DFT results

formula, space group, theory, remark, result
PdAu2Cu9, P-3m1, MACE-MPA-0 (machine-learned potential), -, unit-cell volume 160.4 Å³; number of formula units Z 1
Ga4Ge4STe3, Pm, rev-vdW-DF2, -, volume of the unit cell 323.8 Å³; number of atoms in the cell 12; volume per atom 26.98 Å³
CoGeW, P3_112, LDA, -, unit cell volume (9 atoms) 117.0 Å³
Li8Sb2Te, Immm, r2SCAN, -, unit cell volume 422.6 Å³; number of atoms in the cell 22
OsRuTa2, Fm-3m, r²SCAN+rVV10, -, conventional cell volume (Z = 4) 252.6 Å³
AgBa2LiP2, P-6m2, SOGGA11, -, cell volume (6 atoms) 159.1 Å³
CsICl4, C2/c, r²SCAN+rVV10, -, volume of the conventional unit cell (24 atoms) 784.6 Å³; volume per atom 32.69 Å³
CoAl3, P63/mmc, rMS-RPBEl, -, cell volume (Z = 2) 112.3 Å³
AlHgInSe4, I-4, LDA, -, cell volume (Z = 2) 363.8 Å³
AgCsP2, Pcca, r²SCAN+rVV10, -, conventional cell volume 451.7 Å³; number of formula units Z 4
Mg2S4SeZn3, R3m, PBEsol, -, unit cell volume (hexagonal axes) 634.3 Å³; number of atoms in the cell 30
Ba4SrO5, I4/m, PBEsol, -, conventional cell volume 398.0 Å³; number of formula units Z 2
Au8GeSn2, C2/m, r2SCAN, -, unit cell volume (22 atoms) 452.3 Å³; volume per atom 20.56 Å³
BeCu2SiTe4, I-4, r²SCAN+rVV10, -, cell volume (16 atoms) 396.2 Å³
pyrite-type PbO2, Pa-3, PBEsol, -, volume of the conventional unit cell 154.8 Å³; number of atoms in the cell 12
NbB2, Cmmm, PET-OMAD-S (machine-learned potential), -, unit cell volume (6 atoms) 54.66 Å³; volume per atom 9.110 Å³
rorisite (CaClF), P4/nmm, PBE, -, cell volume V (Z = 2) 106.3 Å³
GeO6Sc2Zn, P-3m1, r²SCAN+D3(BJ)-ATM, -, unit-cell volume (Z = 1) 117.8 Å³
Al2O5Pb2, C2, HSE06, -, volume of the unit cell (18 atoms) 301.0 Å³; volume per atom 16.72 Å³
V2O5, C2/m, LDA, -, cell volume 155.0 Å³; number of formula units Z 2; volume per atom 11.07 Å³
PdS3Si, C2/m, rVV10, -, conventional cell volume 424.2 Å³; number of atoms in the cell 20
As7Tc3, Im-3m, r²SCAN+rVV10, -, cell volume 667.2 Å³; number of formula units Z 4
CdO6Pt3, Cmmm, r²SCAN+U, -, volume of the conventional unit cell 234.8 Å³; number of formula units Z 2
NaGdBr4, P-1, r²SCAN+rVV10, -, volume of the conventional unit cell (12 atoms) 350.9 Å³
Ba2GeS2Te2, P2_1/m, r²SCAN+rVV10, -, conventional cell volume (Z = 2) 445.6 Å³
AsBa3O, Pnma, r²SCAN+rVV10, -, unit cell volume 588.8 Å³; number of atoms in the cell 20
Y2Co3Rh, R-3m, MACE-MPA-0 (machine-learned potential), not the ground state, cell volume (hexagonal axes) 291.7 Å³; number of atoms in the cell 18
HfO48Pt7Sr8Te8, P312, r²SCANh, -, unit cell volume 1020 Å³; number of formula units Z 1; volume per atom 14.16 Å³
rutile-type nickel difluoride, -, r²SCAN+rVV10, -, volume of the conventional unit cell (6 atoms) 65.40 Å³
gallium(II) bromide (GaBr2), C2/m, PBEsol+D4, doubtful: it relaxed to a cell whose proportions differ from the given one's by over 8%, volume of the unit cell (12 atoms) 356.7 Å³
AgAsSe2, R-3m, PBE, -, "unit-cell volume (hexagonal axes, Z = 3) 261.8 Å³; volume per atom 21.82 Å³"
Ru3RhN, Pm-3m, PBEsol, -, volume of the conventional unit cell (5 atoms) 61.61 Å³; volume per atom 12.32 Å³